Calculated properties

When Nb<sub>2</sub>SrO<sub>4</sub> (space group Pbcm) (at T = 300 K) is calculated with DFT-r2SCAN, the median speed (heat carriers along the worst direction) is 2.9 km/s and the median lifetime (heat carriers along the worst direction) is 18 ps.
When F on O's site in alpha-PbO2-type GeO2 (space group Pbcn) (in the growth that favours it most) is calculated with r2SCAN with HSE06 band edges (remark: further charges may be stable), the formation energy with Fermi level in mid gap is -0.56 eV.
When CaBaSi<sub>4</sub> (space group P6/mmm) (SL with (m, n) = (1, 1)) is calculated with DFT-PBEsol, the calculated band gap is 0.00 eV.
When SnSbAs<sub>2</sub> (space group Cm) is calculated with r2SCAN+rVV10, the resistivity times mean free path along worst axis is 72.2 ×10⁻¹⁶ Ω m².
When NpBa<sub>2</sub>Rb<sub>3</sub>S<sub>6</sub> (space group C2/m) is calculated with r2SCAN+rVV10, the energy above hull is 17 meV/atom, the cohesive energy is 4.37 eV/atom, the density is 4.21 g/cm³ and the formation energy with spin-orbit coupling is -1.856 eV/atom.
When the Si(110)/Dy<sub>2</sub>O<sub>3</sub>(110) interface is calculated with r2SCAN+rVV10, the work of separation is 2.01 J/m², the shortest distance across is 1.69 Å and the interface dipole is 2.69 eV.
When Ag2Rh2TiS6 (space group C2/m) is calculated with r2SCAN shifted to the HSE06 gap, the calculated onset above band gap is 0.52 eV, the onset of direct absorption at 10 per μm is 1.89 eV, the direct absorption at 589 nm is 37 per μm and the efficiency of an ideal solar cell 0.5 μm thick by direct absorption is 18.5 %.
We ran r2SCAN+rVV10 on the cubic C(111)/SmSI(0001) interface and found that its shortest distance across is 2.67 Å.
We ran DFT-HSE06 on As on S's site in P2S7 (space group P21/c) (site 4e at 0.4 0.74 0.66) and found that its transition level above valence band (+1/0) is 0.88 eV, its transition level below conduction band (+1/0) is 2.08 eV, its transition level above valence band (0/-1) is 2.01 eV and its transition level below conduction band (0/-1) is 0.96 eV.
We ran DFT-HSE06 on Nb<sub>2</sub>ZrC<sub>2</sub> (space group Immm) and found that its lowest optical phonon at the zone centre (negative if imaginary) is 174.9 cm⁻¹.
We ran r2SCAN+rVV10 on Ca<sub>6</sub>Te<sub>5</sub> (space group C2/m) (at T = 600 K) and found that its lattice thermal conductivity (a) is 2.3 W/(m K), its lattice thermal conductivity (b) is 2.1 W/(m K) and its lattice thermal conductivity (c) is 2.4 W/(m K).
When Ni<sub>9</sub>ZrCa<sub>2</sub> (space group R-3m) is calculated with DFT-r2SCAN, the states at the Fermi level is 0.69 per eV per atom.
When PtMgAs (space group F-43m) is calculated with DFT-r2SCAN, the nearest neighbours (Mg–Pt) is 2.62 Å and the nearest neighbours (Pt–As) is 2.62 Å.
When PtNiMo<sub>2</sub>Ti<sub>8</sub> (space group I4/mmm) (biaxially strained by +1.5% in the (100) plane, cell otherwise fixed) is calculated with DFT-HSE06, the calculated band gap is 0.00 eV.
When a substitutional Cs impurity at the Ba site (next to 12 Ba) in SrBa<sub>3</sub> (space group P-6m2) (substituted fraction x = 1/27) is calculated with DFT-PBEsol, the density of states within about 0.4 eV of the Fermi level is 1.632 states/eV per atom.
We ran DD-RSH-CAM on RbIF (space group I4/mmm) and found that its calculated smallest direct gap is 4.505 eV.